Calculated properties

B2 CaHg | r²SCAN | energy above hull: 0.0 meV/atom | cohesive energy: 1.88 eV/atom | states at Fermi level: 0.54 per eV per atom | unenhanced Sommerfeld coefficient: 2.56 mJ/(mol K²) | density: 7.55 g/cm³ | formation energy with spin-orbit coupling: -0.666 eV/atom [experiment: formation enthalpy = -114 kJ/mol (298 K, Knudsen effusion mass spectrometry)]